the learned potential PET-MAD (on structures that it relaxed and DFT didn't) predicts that hexagonal perovskite Ba5Ta4O15 (ion: Cu, by: interstitial) has a Cu interstitial migration energy Em (machine learning interatomic potential) of 1.50 eV.